Simulation summary

Al<sub>2</sub>LuYO<sub>6</sub> in I-42m by r²SCAN => unit cell volume (20 atoms) 198.5 Å³
MoVCrO<sub>7</sub> in P-1 by r2SCAN+U => unit cell volume (20 atoms) 279.4 Å³